Formula, Space group, Case, Method, Result
tetragonal MgB2GeN4, I-42m, [100] axis strained uniaxially by -1.2%, r2SCAN meta-GGA, c lattice constant 8.429 Å; ρ_calc 4.301 g/cm^3; mean distance to the closest neighbouring atom 1.706 Å; shortest Ge–neighbor distance in the first coordination shell 1.853 Å; longest Ge–X distance (X = first-shell neighbor) 1.853 Å; mean transverse normal strain 0.374 %
YIr4B4, P42/n, "O substituting for B, 1 in 16", r2SCAN meta-GGA, c lattice constant 3.974 Å; mean distance between the dopant and the closest atom 2.065 Å; per-atom volume change ΔV/V0 -0.089 %
trigonal SrTa2O6, P-31m, +1.2% biaxial strain parallel to (10-10), HSE06 hybrid DFT, c lattice constant 5.408 Å; ρ_calc 6.831 g/cm^3; mean distance to the closest neighbouring atom 2.051 Å; shortest O–neighbor distance in the first coordination shell 1.984 Å; longest O–X distance (X = first-shell neighbor) 1.993 Å; strain perpendicular to the (10-10) plane -0.848 %